* HfZr₃Sn₂N₂ (P3m1, No. 156): DFT (PBEsol) lowest optical phonon at the zone centre (negative if imaginary) 64.50 cm⁻¹, resistivity from phonons at 300 K (in the basal plane) 12.32 μΩ cm, resistivity from phonons at 300 K (along c) 42.48 μΩ cm, electron-phonon coupling constant λ 0.407, electrons' mean free path at 300 K 8.052 nm
* Au₃Li (P4/mmm, No. 123), lattice parameters set to Au₃Zn values: DFT-LDA lowest optical phonon at the zone centre (negative if imaginary) 69.99 cm⁻¹
* Nb₃Co (Pm-3n, No. 223): DFT (PBEsol) lowest optical phonon at the zone centre (negative if imaginary) 118.9 cm⁻¹, electron-phonon coupling constant λ 0.421, electrons' mean free path at 300 K 4.501 nm
* D03 Fe₃Al, (001) plane strained biaxially by +1%: r2SCAN meta-GGA lowest optical phonon at the zone centre (negative if imaginary) 176.1 cm⁻¹
* SbGa₃NAs₃ (Pm, No. 6): HSE06 hybrid DFT lowest optical phonon at the zone centre (negative if imaginary) 53.95 cm⁻¹
* Y6WO12 (R-3), -1.5% biaxial strain in the (11-20) plane: DFT (PBEsol) lowest optical phonon at the zone centre (negative if imaginary) 108.3 cm⁻¹, mean electronic relative permittivity 4.642, long-wavelength refractive index (mean over directions) 2.155
* AgNaSn2Cl6 (R3): DFT (PBEsol) lowest optical phonon at the zone centre (negative if imaginary) 39.77 cm⁻¹
* CuPt₄ (I4/m, No. 87), ε_biax = +1.6% in the (001) plane, all other strains zero: r2SCAN meta-GGA lowest optical phonon at the zone centre (negative if imaginary) 90.19 cm⁻¹
* HgCdC4N4S4 (I-4), on the lattice of HgZnC4N4S4: r2SCAN meta-GGA lowest optical phonon at the zone centre (negative if imaginary) 29.87 cm⁻¹, mean electronic relative permittivity 3.405, long-wavelength refractive index (mean over directions) 1.845, birefringence (extraordinary less ordinary index) -0.172; vs measured: unstrained HgCdC4N4S4 (I-4): refractive index 1.9543 (single crystal, at 706.5 nm, in the basal plane, 293 K)
* Ta₂CrCo (Fm-3m, No. 225), lattice parameters set to Ta₂CrRu values: GAM lowest optical phonon at the zone centre (negative if imaginary) 155.9 cm⁻¹
* AlTlBi₂ (I-42d, No. 122): HSE06 hybrid DFT lowest optical phonon at the zone centre (negative if imaginary) 19.11 cm⁻¹
* NaBiHf₂O₆ (Imm2, No. 44), +2% strain along the [001] axis, no transverse cell relaxation: r2SCAN meta-GGA lowest optical phonon at the zone centre (negative if imaginary) 30.73 cm⁻¹
* Pb₂AlTaO₆ (Fm-3m, No. 225): SevenNet-0+D3(BJ) (machine-learned potential) lowest optical phonon at the zone centre (negative if imaginary) -32.44 cm⁻¹
* HfNi3 (Pm-3m), on the lattice of HfIr3: SOGGA lowest optical phonon at the zone centre (negative if imaginary) 105.8 cm⁻¹
* MgHgO2 (R-3m): r2SCAN meta-GGA lowest optical phonon at the zone centre (negative if imaginary) 134.5 cm⁻¹, mean electronic relative permittivity 4.837, long-wavelength refractive index (mean over directions) 2.199
* La₂AsTe (R-3m, No. 166), (11-20) plane strained biaxially by +1%: PET-OMat-S (machine-learned potential) lowest optical phonon at the zone centre (negative if imaginary) 90.65 cm⁻¹
* PtTe (R-3m, No. 166), (0001) plane strained biaxially by -0.8%: optB88-vdW lowest optical phonon at the zone centre (negative if imaginary) 85.86 cm⁻¹
* AlLa₂ (P4/mmm, No. 123): MACE-MPA-0 (machine-learned potential) lowest optical phonon at the zone centre (negative if imaginary) 50.36 cm⁻¹
* Y₂Ag₂Se₃S (Cm, No. 8), at 2 GPa: r2SCAN meta-GGA lowest optical phonon at the zone centre (negative if imaginary) 48.78 cm⁻¹, mean electronic relative permittivity 7.014, long-wavelength refractive index (mean over directions) 2.648
* RbZnP (P63/mmc): DFT (PBEsol) lowest optical phonon at the zone centre (negative if imaginary) 55.69 cm⁻¹
* Al₂PSb (Cm, No. 8): DFT (PBEsol) lowest optical phonon at the zone centre (negative if imaginary) 51.96 cm⁻¹
* NiWO₄ (P2/c, No. 13), ε_biax = +1.5% in the (010) plane, all other strains zero: HSE06 hybrid DFT (remark: not the ground state) lowest optical phonon at the zone centre (negative if imaginary) 87.92 cm⁻¹
* Cs₂RbScF₆ (Fm-3m, No. 225), lattice parameters set to Cs₂RbAlF₆ values: DFT (PBEsol) lowest optical phonon at the zone centre (negative if imaginary) -67.76 cm⁻¹, mean electronic relative permittivity 2.460, long-wavelength refractive index (mean over directions) 1.568, birefringence (extraordinary less ordinary index) 0.000
* EuY₂O₄I (P4/mmm, No. 123), lattice parameters set to EuSb₂O₄I values: DFT (PBEsol) lowest optical phonon at the zone centre (negative if imaginary) 29.87 cm⁻¹
* SbCl5 (P21/c): DFT-LDA lowest optical phonon at the zone centre (negative if imaginary) 17.45 cm⁻¹
* ZrNbAlC (P-3m1, No. 164): MACE-MPA-0 (machine-learned potential) lowest optical phonon at the zone centre (negative if imaginary) 67.87 cm⁻¹
* La₂AgIn₃ (P3m1, No. 156), at 1.5 GPa: r2SCAN meta-GGA lowest optical phonon at the zone centre (negative if imaginary) 75.99 cm⁻¹
* La₃CuSnSe₇ (P6₃, No. 173), uniaxial strain ∥ [11-20]: -3%: PET-MAD-S 1.6+D3(BJ) (machine-learned potential) (remark: doubtful) lowest optical phonon at the zone centre (negative if imaginary) 14.10 cm⁻¹
* V₄CrFe (P4/mmm, No. 123): PET-OMat-S (machine-learned potential) lowest optical phonon at the zone centre (negative if imaginary) 109.4 cm⁻¹
* CaCuSi₃ (I4mm, No. 107): DFT (PBEsol) lowest optical phonon at the zone centre (negative if imaginary) 130.3 cm⁻¹, resistivity from phonons at 300 K (in the basal plane) 10.28 μΩ cm, resistivity from phonons at 300 K (along c) 42.58 μΩ cm, electron-phonon coupling constant λ 0.393, electrons' mean free path at 300 K 12.82 nm
* RbZn4P2As (P4/mmm): DFT (PBEsol) lowest optical phonon at the zone centre (negative if imaginary) -58.02 cm⁻¹
* Ba₂V₂O₇ (C2/m, No. 12): DFT (PBEsol) lowest optical phonon at the zone centre (negative if imaginary) 26.91 cm⁻¹, mean electronic relative permittivity 3.571, long-wavelength refractive index (mean over directions) 1.890